At the r2SCAN level, TiCrRh2B2 (P-62m) shows a unit cell volume (Z = 3) of 200.0 Å³.

According to TM, GaAl4As2Sb3 (I-4m2) has a volume of the conventional unit cell of 526.8 Å³ and a number of atoms in the cell of 20.

At the r2SCAN level, Pb3Sn2SeTe4 (Imm2) shows a volume of the conventional unit cell (20 atoms) of 661.8 Å³.

At the PET-OMAD-S (machine-learned potential) level, B2 AlIr shows a unit cell volume of 26.71 Å³ and a number of atoms in the cell of 2.